Simulation summary

Within vdW-DF2, rhombohedral boron carbide in R3̄m is found to have a c33 of 520 GPa, a c44 of 157 GPa and a c66 of 202 GPa.
NbMoS2Se2 in P-6m2 was studied in rVV10, where its c33 equals 57.05 GPa, its c44 equals 9.17 GPa and its Poisson's ratio from the Hill-averaged bulk and shear moduli equals 0.279.
Within vdW-DF3-opt2, Ti₂GeC MAX phase in P6₃/mmc is found to have a c33 of 301 GPa, a c44 of 124 GPa and a c66 of 107 GPa.
Ba₂PBr in R3̄m was studied in HSE06, where its c33 equals 39.52 GPa, its c44 equals 15.51 GPa, its Poisson's ratio from the Hill-averaged bulk and shear moduli equals 0.262, its aggregate compressional wave velocity VP equals 3.392 km/s, its speed of sound (shear waves, polycrystal) equals 1.927 km/s and its Debye temperature derived from elastic moduli equals 190.4 K.